r2SCAN+rVV10 predicts that ReO3-type scandium fluoride has a unit cell volume (Z = 1) of 65.04 Å³ and a volume per atom of 16.26 Å³.
DFT (PBEsol) gives MgGeO3 (space group Cm) a cell volume V (20 atoms) of 216.4 Å³ and a volume per atom of 10.82 Å³.
hybrid DFT (HSE06) predicts that MgCd3S3Se (space group Fmm2, #42) has a cell volume V of 1305 Å³, a number of formula units Z of 8 and a volume per atom of 20.39 Å³.
DFT (PBEsol) gives Pt8Ag (space group I4/mmm, #139) a unit cell volume of 272.7 Å³ and a number of atoms in the cell of 18.